DFT results

MnNi2Zn in Pmmm by GGA-PBEsol => unit-cell volume 46.67 Å³, number of formula units Z 1
zinc aluminate spinel in Fd-3m, No. 227 by GGA-PBE => cell volume (56 atoms) 546.0 Å³
cubic Ag2 Mg1 Zn1 in Fm-3m, No. 225 by r²SCAN => unit-cell volume 264.8 Å³, number of atoms in the cell 16
RbGaGeBr6 in P312 by LAK => unit cell volume 317.3 Å³, number of formula units Z 1
Pt4GeV in P-6m2 by AM05 => unit cell volume 88.30 Å³, number of atoms in the cell 6
triclinic Cd2 Mg2 S3 Se1 in P1, No. 1 by GGA-PBEsol => unit cell volume 187.4 Å³, number of formula units Z 1
tetragonal Pt1 Rh5 in P4/mmm, No. 123 by r²SCAN => cell volume (Z = 1) 83.88 Å³
KAuTe in P63/mmc by HSE06+D3 => cell volume V (6 atoms) 171.7 Å³, volume per atom 28.61 Å³